First-principles data

| Crystal | Symmetry | Method | Result |
|---|---|---|---|
| Ca3Pt2Sb3 | Cmcm, No. 63 | r2SCAN | interband ε2 (3 eV) 11; interband ε2 (5 eV) 7.4 |
| La2RuAgN | P4/mmm, No. 123 | r2SCAN | interband ε2 (0.5 eV) 48; interband ε2 (0.75 eV) 26; interband ε2 (1 eV) 24; interband ε2 (1.25 eV) 24; interband ε2 (1.5 eV) 20; interband ε2 (2 eV) 19 |
| YbPb3 | Pm-3m, No. 221 | r2SCAN | interband ε2 (3 eV) 6.3; interband ε2 (5 eV) 6.2 |
| Sr4PdPt | I41/amd | r2SCAN | interband ε2 (3 eV) 2.7; interband ε2 (5 eV) 4.7 |
| HfFe | Pm-3m, No. 221 | r2SCAN | interband ε2 (3 eV) 22; interband ε2 (5 eV) 12 |
| Ta5VIr2 | P-4m2 | r2SCAN | interband ε2 (0.5 eV) 95; interband ε2 (0.75 eV) 64; interband ε2 (1 eV) 58; interband ε2 (1.25 eV) 37; interband ε2 (1.5 eV) 40; interband ε2 (2 eV) 39 |
| Ba4PdAu | P4/mmm, No. 123 | r2SCAN | interband ε2 (0.5 eV) 42; interband ε2 (0.75 eV) 27; interband ε2 (1 eV) 33; interband ε2 (1.25 eV) 23; interband ε2 (1.5 eV) 12; interband ε2 (2 eV) 3.9 |
| La2Au4ZnSi3 | P-4m2, No. 115 | r2SCAN | interband ε2 (0.5 eV) 84; interband ε2 (0.75 eV) 30; interband ε2 (1 eV) 20; interband ε2 (1.25 eV) 16; interband ε2 (1.5 eV) 13; interband ε2 (2 eV) 17 |
| Zr6RuSe2 | P-62m | r2SCAN | interband ε2 (0.5 eV) 52; interband ε2 (0.75 eV) 53; interband ε2 (1 eV) 42; interband ε2 (1.25 eV) 34; interband ε2 (1.5 eV) 36; interband ε2 (2 eV) 25 |
| BaPdAl | Pbcm, No. 57 | r2SCAN | interband ε2 (0.5 eV) 39; interband ε2 (0.75 eV) 31; interband ε2 (1 eV) 28; interband ε2 (1.25 eV) 24; interband ε2 (1.5 eV) 25; interband ε2 (2 eV) 18 |
| WRh2Ir | Cmcm, No. 63 | r2SCAN | interband ε2 (3 eV) 44; interband ε2 (5 eV) 11 |
| Ti3PtN | Pm-3m, No. 221 | r2SCAN | interband ε2 (0.5 eV) 18; interband ε2 (0.75 eV) 33; interband ε2 (1 eV) 32; interband ε2 (1.25 eV) 29; interband ε2 (1.5 eV) 23; interband ε2 (2 eV) 27 |